First-principles data

MgCaSrAsP in Cmc2<sub>1</sub> by r²SCAN => cell volume V (Z = 4) 512.7 Å³
ZrHf<sub>3</sub>CN<sub>3</sub> in Pm-3m by HSE => cell volume V 94.88 Å³, number of atoms in the cell 8, volume per atom 11.86 Å³
Ir<sub>2</sub>CaBaN<sub>2</sub> in P-4m2 by r²SCAN => cell volume V 111.2 Å³, number of formula units Z 1
Y<sub>3</sub>Na<sub>3</sub>Se<sub>2</sub>S<sub>4</sub> in P-1 by r²SCAN => cell volume V 283.7 Å³, number of formula units Z 1
Be5Pt in F-43m by r²SCAN => cell volume V (24 atoms) 214.2 Å³
Al<sub>2</sub>InBP<sub>4</sub> in P3m1 by r²SCAN => cell volume V (Z = 1) 156.6 Å³
CdAg<sub>2</sub>Th in Fm-3m by revTPSS => cell volume V (16 atoms) 349.9 Å³
Ir<sub>6</sub>Hf<sub>3</sub>MnMg<sub>2</sub> in Immm by GGA-PBEsol => cell volume V (Z = 2) 376.5 Å³
B2 ScAg in Pm-3m by GGA-PBEsol => cell volume V 38.78 Å³, number of atoms in the cell 2
AlWSe<sub>4</sub> in C2/m by HSE => cell volume V (24 atoms) 515.0 Å³
LiCl·6H2O in C2 by r2SCAN+D3 => cell volume V (Z = 2) 301.6 Å³, volume per atom 7.540 Å³
MoW in Cmmm by GGA-PBEsol => cell volume V 62.16 Å³, number of formula units Z 2
Sr<sub>4</sub>H<sub>4</sub>BrCl<sub>3</sub> in I4mm by PET-OMat-S (machine-learned potential) => cell volume V (24 atoms) 494.7 Å³
ScGa4N5 in I-4m2 by MS0 => cell volume V (20 atoms) 239.4 Å³, volume per atom 11.97 Å³
IrCu<sub>2</sub>Ti in Fm-3m by r²SCAN => cell volume V (Z = 4) 211.2 Å³
AlBP<sub>2</sub> in P-4m2 by r2SCAN+rVV10 => cell volume V (4 atoms) 63.06 Å³
Cu<sub>5</sub>Sc in F-43m by r²SCAN => cell volume V (Z = 4) 316.4 Å³, volume per atom 13.19 Å³
In<sub>3</sub>HfZr<sub>2</sub> in P4/mmm by vdW-DF3-opt1 => cell volume V 127.2 Å³, number of atoms in the cell 6, volume per atom 21.20 Å³
SnMg<sub>3</sub>Rb<sub>2</sub>As<sub>4</sub> in Cm by r2SCAN+rVV10 => cell volume V (20 atoms) 564.2 Å³
V2WO8 in Cmm2 by r²SCAN => cell volume V 282.6 Å³, number of atoms in the cell 22, volume per atom 12.85 Å³
SnZrCu<sub>2</sub> in Fm-3m by r²SCAN => cell volume V (Z = 4) 262.9 Å³, volume per atom 16.43 Å³
In<sub>2</sub>AlMnSr in P4/mmm by optB86b-vdW+U (remark: not the ground state; doubtful) => cell volume V (Z = 1) 118.5 Å³, volume per atom 23.71 Å³
NbNi3 in Pmmn by MACE-MPA-0 (machine-learned potential) => cell volume V 99.70 Å³, number of formula units Z 2
SnRb<sub>2</sub>Br<sub>5</sub>Cl in I4mm by PET-OMat-S+D3(BJ) (machine-learned potential) => cell volume V 600.4 Å³, number of atoms in the cell 18, volume per atom 33.36 Å³
MgAgF<sub>3</sub> in R-3c by r²SCAN => cell volume V (hexagonal axes) 357.3 Å³, number of formula units Z 6
Cd<sub>2</sub>Si in Fm-3m by DFT-LDA => cell volume V 250.7 Å³, number of atoms in the cell 12, volume per atom 20.89 Å³
CuPd<sub>2</sub>Sc<sub>3</sub> in P4/mmm by GGA-PBEsol => cell volume V (Z = 1) 102.8 Å³, volume per atom 17.14 Å³
Al<sub>6</sub>CuZnBa<sub>2</sub> in R-3m by HSE => cell volume V (hexagonal axes) 706.3 Å³, number of formula units Z 3, volume per atom 23.54 Å³
RhMoV<sub>2</sub> in P4/mmm by r²SCAN => cell volume V (Z = 1) 55.44 Å³, volume per atom 13.86 Å³
HfTe in Pnma by r²SCAN => cell volume V (Z = 4) 192.2 Å³
zincblende gallium phosphide by HSEsol => cell volume V 159.5 Å³, number of atoms in the cell 8
Nb<sub>2</sub>LiKO<sub>6</sub> in R3 by SevenNet-0+D3(BJ) (machine-learned potential) => cell volume V (hexagonal axes) 379.0 Å³, number of formula units Z 3